Q: What does r2SCAN give for FeNi12Si3 (P4/mmm)?
A: The unit cell volume (16 atoms) is 168.3 Å³.

Q: What does HSE06 give for SrMg2P2 (P-3m1)?
A: The unit cell volume (Z = 1) is 115.7 Å³.

Task: estimate the LDA result for ZnSiN2 (R3m).
Answer: unit cell volume (hexagonal axes, Z = 3) 121.5 Å³

Q: What does PBEsol give for In2GaSbAs2 (P3m1)?
A: The unit cell volume (6 atoms) is 170.7 Å³.